crystal & space group & theory & result \\
\hline
BiMn$_3$(BO$_3$)$_4$ & C2 & r2SCAN+U & 44 component of the elastic stiffness tensor in Voigt notation 33.5 GPa; 55 component of the elastic stiffness tensor in Voigt notation 60.4 GPa; 66 component of the elastic stiffness tensor in Voigt notation 79.3 GPa; 15 component of the elastic stiffness tensor in Voigt notation -16.8 GPa; 25 component of the elastic stiffness tensor in Voigt notation -18.3 GPa; 35 component of the elastic stiffness tensor in Voigt notation -19.2 GPa \\
CuGa$_5$Te$_8$ & C2 & r2SCAN+rVV10 & 44 component of the elastic stiffness tensor in Voigt notation 30.8 GPa; 55 component of the elastic stiffness tensor in Voigt notation 14.9 GPa; 66 component of the elastic stiffness tensor in Voigt notation 30.7 GPa; 15 component of the elastic stiffness tensor in Voigt notation -0.1 GPa; 25 component of the elastic stiffness tensor in Voigt notation 0.0 GPa; 35 component of the elastic stiffness tensor in Voigt notation 0.0 GPa \\
dirubidium chromate & Pnma & r2SCAN meta-GGA & 11 component of the elastic stiffness tensor in Voigt notation 54.5 GPa; 12 component of the elastic stiffness tensor in Voigt notation 19.0 GPa; 13 component of the elastic stiffness tensor in Voigt notation 18.5 GPa; 22 component of the elastic stiffness tensor in Voigt notation 44.8 GPa; 23 component of the elastic stiffness tensor in Voigt notation 16.4 GPa; 33 component of the elastic stiffness tensor in Voigt notation 46.8 GPa \\
Sn$_2$OF$_5$ & C2/m & r2SCAN meta-GGA & 11 component of the elastic stiffness tensor in Voigt notation 124 GPa; 12 component of the elastic stiffness tensor in Voigt notation 19.1 GPa; 13 component of the elastic stiffness tensor in Voigt notation 29.6 GPa; 22 component of the elastic stiffness tensor in Voigt notation 170 GPa; 23 component of the elastic stiffness tensor in Voigt notation 32.0 GPa; 33 component of the elastic stiffness tensor in Voigt notation 80.0 GPa \\
Dy2B4C & Immm & r2SCAN meta-GGA & 44 component of the elastic stiffness tensor in Voigt notation 79.9 GPa; 55 component of the elastic stiffness tensor in Voigt notation 156 GPa; 66 component of the elastic stiffness tensor in Voigt notation 157 GPa \\
MgPd5Sb & P4/mmm & r2SCAN meta-GGA & 11 component of the elastic stiffness tensor in Voigt notation 184 GPa; 12 component of the elastic stiffness tensor in Voigt notation 110 GPa; 13 component of the elastic stiffness tensor in Voigt notation 123 GPa; 33 component of the elastic stiffness tensor in Voigt notation 182 GPa; 44 component of the elastic stiffness tensor in Voigt notation 74.7 GPa; 66 component of the elastic stiffness tensor in Voigt notation 64.0 GPa \\
C7H4N2O2Se & P21 & r2SCAN+rVV10 & 44 component of the elastic stiffness tensor in Voigt notation 8.5 GPa; 55 component of the elastic stiffness tensor in Voigt notation 5.7 GPa; 66 component of the elastic stiffness tensor in Voigt notation 9.9 GPa; 15 component of the elastic stiffness tensor in Voigt notation 0.5 GPa; 25 component of the elastic stiffness tensor in Voigt notation 0.3 GPa; 35 component of the elastic stiffness tensor in Voigt notation 6.9 GPa \\
CaSn$_3$S$_4$ & Pm & r2SCAN+rVV10 and r2SCAN & 46 component of the elastic stiffness tensor in Voigt notation 0.2 GPa \\
MnP-type iron monoarsenide & Pnma & r2SCAN meta-GGA & 11 component of the elastic stiffness tensor in Voigt notation 213 GPa; 12 component of the elastic stiffness tensor in Voigt notation 46.8 GPa; 13 component of the elastic stiffness tensor in Voigt notation 66.0 GPa; 22 component of the elastic stiffness tensor in Voigt notation 159 GPa; 23 component of the elastic stiffness tensor in Voigt notation 38.7 GPa; 33 component of the elastic stiffness tensor in Voigt notation 189 GPa \\
Sr2Zn2As3 & C2/m & r2SCAN meta-GGA & 11 component of the elastic stiffness tensor in Voigt notation 109 GPa; 12 component of the elastic stiffness tensor in Voigt notation 23.9 GPa; 13 component of the elastic stiffness tensor in Voigt notation 28.1 GPa; 22 component of the elastic stiffness tensor in Voigt notation 113 GPa; 23 component of the elastic stiffness tensor in Voigt notation 36.0 GPa; 33 component of the elastic stiffness tensor in Voigt notation 97.1 GPa \\
ZrTaW$_4$ & F$\bar{4}$3m & r2SCAN meta-GGA & 11 component of the elastic stiffness tensor in Voigt notation 362 GPa; 12 component of the elastic stiffness tensor in Voigt notation 190 GPa; 44 component of the elastic stiffness tensor in Voigt notation 115 GPa \\
Ca5Ge3O11 & P-1 & r2SCAN meta-GGA & 11 component of the elastic stiffness tensor in Voigt notation 124 GPa; 12 component of the elastic stiffness tensor in Voigt notation 66.2 GPa; 13 component of the elastic stiffness tensor in Voigt notation 37.1 GPa; 22 component of the elastic stiffness tensor in Voigt notation 148 GPa; 23 component of the elastic stiffness tensor in Voigt notation 55.9 GPa; 33 component of the elastic stiffness tensor in Voigt notation 170 GPa \\
Rb$_2$CuCr$_4$O$_{14}$·2H$_2$O & P$\bar{1}$ & r2SCAN meta-GGA & 11 component of the elastic stiffness tensor in Voigt notation 23.2 GPa; 12 component of the elastic stiffness tensor in Voigt notation 16.0 GPa; 13 component of the elastic stiffness tensor in Voigt notation 12.5 GPa; 22 component of the elastic stiffness tensor in Voigt notation 29.3 GPa; 23 component of the elastic stiffness tensor in Voigt notation 13.8 GPa; 33 component of the elastic stiffness tensor in Voigt notation 53.2 GPa \\
MoO2(TeO3) & P21/c & r2SCAN+rVV10 & 44 component of the elastic stiffness tensor in Voigt notation 4.6 GPa; 55 component of the elastic stiffness tensor in Voigt notation 50.3 GPa; 66 component of the elastic stiffness tensor in Voigt notation 9.1 GPa; 15 component of the elastic stiffness tensor in Voigt notation 0.0 GPa; 25 component of the elastic stiffness tensor in Voigt notation -7.5 GPa; 35 component of the elastic stiffness tensor in Voigt notation 29.2 GPa \\
Mn$_3$Cr$_2$V(PO$_4$)$_6$ & P1 & r2SCAN+U & 45 component of the elastic stiffness tensor in Voigt notation -3.3 GPa; 46 component of the elastic stiffness tensor in Voigt notation 5.5 GPa; 56 component of the elastic stiffness tensor in Voigt notation 4.5 GPa \\
C$_{14}$H$_{12}$Cl$_2$N$_2$O & P$\bar{1}$ & r2SCAN+rVV10 & 45 component of the elastic stiffness tensor in Voigt notation 2.6 GPa; 46 component of the elastic stiffness tensor in Voigt notation 0.3 GPa; 56 component of the elastic stiffness tensor in Voigt notation 0.6 GPa \\